Calculated properties

Crystal	Symmetry	Method	Result
Tl₂AgIrCl₆	Fm3̄m, no. 225	r²SCAN+rVV10	cell volume (40 atoms) 978.8 Å³
ZrTaWSi₆	P2, no. 3	GGA-PBE	volume of the unit cell 133.8 Å³; number of formula units Z 1
Ba₂ZnAs₂	Ibam, no. 72	r2SCAN meta-GGA	cell volume (Z = 4) 615.0 Å³; volume per atom 30.75 Å³
NaBiS₂	R3̄m, no. 166	GGA-PBE	unit cell volume (hexagonal axes, 12 atoms) 293.5 Å³; volume per atom 24.46 Å³
Ru₄O₅	Cmcm, no. 63	r²SCAN+rVV10	volume of the unit cell 373.1 Å³; number of formula units Z 4; volume per atom 10.37 Å³
δ-TiH2	Fm-3m	DFT-LDA	conventional cell volume (12 atoms) 81.84 Å³
La₂Zn₃Ge	Pmm2, no. 25	AM05	cell volume V 135.5 Å³; number of atoms in the cell 6; volume per atom 22.58 Å³
ScOI	P4/nmm, no. 129	r²SCAN+D4	volume of the conventional unit cell 126.4 Å³; number of atoms in the cell 6; volume per atom 21.07 Å³
Ta₆MoW₄Ir	Imm2, no. 44	HISS	volume of the conventional unit cell (Z = 2) 395.5 Å³; volume per atom 16.48 Å³
Ga₄Al₃N₅AsP	Cm, no. 8	PET-MAD-S 1.6 (machine-learned potential)	volume of the conventional unit cell (28 atoms) 375.0 Å³
Cd2SeTe	P3m1	GGA-PBEsol	cell volume V (4 atoms) 124.7 Å³
V₂RhPd₈	C2/m, no. 12	r2SCAN meta-GGA	cell volume V (22 atoms) 320.3 Å³